| compound | space group | functional | remark | result |
|---|---|---|---|---|
| HgBe3Se3Te | #156 | HSE06 hybrid DFT | - | volume of the unit cell (8 atoms) 175.6 Å³ |
| CsRbSnBr4Cl2 | #119 | DFT (PBE) | - | volume of the unit cell (18 atoms) 657.0 Å³ |
| Ta2NbC3 | #65 | PET-OMat-S (machine-learned potential) | - | volume of the unit cell (24 atoms) 271.1 Å³ |
| Pd7Co | #139 | DFT-LDA | not the ground state | volume of the unit cell 220.3 Å³; number of atoms in the cell 16; volume per atom 13.77 Å³ |